CrCu3Te4 [P-43m] / PBEsol+DMFT / electronic heat capacity coefficient 60.928 mJ/(mol K²)
LiMnC [P4/nmm, no. 129], double counting: fixed, bands: pbesol, kelvin: 600 / PBEsol+DMFT at 600 K with a fixed double counting / magnetic-ion character at the poorer band edge in DMFT, set to 0 if gapless or if a wide band determines the gap 0.00 % / electronic heat capacity coefficient by DMFT 12.6 mJ/(mol K²)